First-principles data

tetragonal Al8Si (I4/mmm) / r2SCAN / cell volume (18 atoms): 281.5 Å³ / volume per atom: 15.64 Å³
orthorhombic Sb2Te3 (Pnma) / r2SCAN+D4 / volume of the unit cell (Z = 4): 681.4 Å³ / volume per atom: 34.07 Å³
tetragonal PdAu3 (I4/mmm) / MACE-MPA-0 (machine-learned potential) / volume of the conventional unit cell (Z = 2): 138.5 Å³
trigonal Y2MoO6 (P321) / r2SCAN+U / cell volume: 355.1 Å³ / number of formula units Z: 3
hexagonal Rb2ThF6 (P-62m) / r2SCAN / volume of the unit cell: 156.1 Å³ / number of atoms in the cell: 9 / volume per atom: 17.34 Å³
cubic MoPt2 (Fd-3m) / EAM (force field) / cell volume V (Z = 8): 379.8 Å³
orthorhombic Cs3RbOBr2 (Immm) / HSE06 / cell volume V: 588.9 Å³ / number of formula units Z: 2
orthorhombic Ir7Pt (Cmmm) / r2SCAN / volume of the unit cell: 230.6 Å³ / number of formula units Z: 2
rhombohedral Pb5SiC4 (R3m) / r2SCAN+rVV10 / unit cell volume (hexagonal axes): 570.7 Å³ / number of formula units Z: 3
rhodochrosite (MnCO3) / r2SCAN (remark: not the ground state) / unit cell volume (hexagonal axes): 307.6 Å³ / number of formula units Z: 6
monoclinic Ca2Ga2Ge (C2/m) / r2SCAN / cell volume V: 459.0 Å³ / number of atoms in the cell: 20 / volume per atom: 22.95 Å³
monoclinic Y3Ti3O8Se2 (P21/m) / r2SCAN+U / unit cell volume (Z = 2): 460.5 Å³ / volume per atom: 14.39 Å³